DFT results

MACE-MPA-0 (machine-learned potential) gives BiAlSc<sub>2</sub>O<sub>6</sub> (R3) an elastic constant C<sub>44</sub> of 60.15 GPa, a VRH Poisson's ratio of 0.326, a longitudinal acoustic velocity (polycrystalline average) of 6.430 km s⁻¹, a transverse elastic wave velocity in the polycrystal of 3.266 km s⁻¹ and a θ<sub>D</sub> from elastic constants of 472.5 K.
scattering in proportion to the density of states in r2SCAN with spin-orbit coupling gives TaRbCl<sub>6</sub> (F-43m) (temperature: 600, doping: 21) a thermopower at 600 K for electron doping of 10²¹ cm⁻³ in the DOS scattering model of -152 μV K⁻¹ and a Seebeck coefficient α with DOS-proportional scattering at a p-type doping level of 10²¹ cm⁻³ and 600 K of 179 μV K⁻¹.
r2SCAN+U predicts that V<sub>5</sub>F<sub>18</sub> (C2/m) has a density of 2.46 g/cm³ and a decomposition energy (negative if stable) of 23 meV atom⁻¹.
r2SCAN+D4 predicts that ScAl2Se3Br2 (P-3m1) has a density of 3.84 g/cm³ and a decomposition energy (negative if stable) of 34 meV atom⁻¹.
DFT (r2SCAN) predicts that Sr2As2O3Se2 (C2/c) has a formation enthalpy of -1.8 eV per atom.
Measurements on CoPSe (pyrite-type derivative, Pa-3) find a density of 6.29 g/cm³ (298 K, high-pressure modification, X-ray density). DFT (r2SCAN) predicts that CoPSe (cobalt phosphoselenide) (P2<sub>1</sub>3) has a density of 6.44 g/cm³, a decomposition energy (negative if stable) of 37 meV atom⁻¹ and a cohesive energy of 3.99 eV per atom.
a learned potential, quasi-harmonic to first order, on a structure that the potential relaxed and DFT didn't predicts that AgPd<sub>3</sub>Sr<sub>2</sub> (P6<sub>3</sub>/mmc) has an α<sub>L</sub> (directional avg., 300 K, ML potential) of 15.3 ppm/K, a mean linear thermal expansion coefficient from 300 to 1000 K predicted by a machine-learning potential of 15.6 ppm/K, a Grüneisen parameter γ at room temperature (MLIP) of 1.89, a thermal pressure coefficient αK_T at room temperature (MLIP) of 3.69 MPa/K, a lattice thermal expansion coefficient (1/a)(da/dT) at room temperature with an ML potential of 15.2 ppm/K and a MLIP-predicted axial thermal expansion coefficient α<sub>b</sub> at room temperature of 15.2 ppm/K.
MACE-MPA-0+D3(BJ) (machine-learned potential) predicts that a sheet of WMoSe4 (Pmmn) (1 layer) has a cleavage energy of 0.5 J/m2.